Calculated properties

Formula  Case  Method  Remark  Effective Hubbard U in charge state 0 [eV]
amorphous aluminum-nitrogen-oxygen (42.9 at.% Al, 14.3 at.% N and 42.9 at.% O)  Ge substitutional on Al, mean over sites  HSE06  this method failed its lab check in oxides; a learned potential made the glass  -1.04